triclinic ordered Hf0.875Ti0.125O2 in P-1, mobile holes (h⁺) by DFT-HSE06 -> largest ratio of power factor to scattering time at 300 K 13 ×10¹⁰ W/(m K² s), largest ratio of power factor to scattering time at 600 K 21 ×10¹⁰ W/(m K² s), largest ratio of power factor to scattering time at 900 K 26 ×10¹⁰ W/(m K² s)
rhombohedral Ba3Ta2O8 in R-3m, free carriers (electrons) by r2SCAN with spin–orbit coupling -> largest ratio of power factor to scattering time at 300 K 2.8 ×10¹⁰ W/(m K² s), largest ratio of power factor to scattering time at 600 K 7.6 ×10¹⁰ W/(m K² s), largest ratio of power factor to scattering time at 900 K 17 ×10¹⁰ W/(m K² s)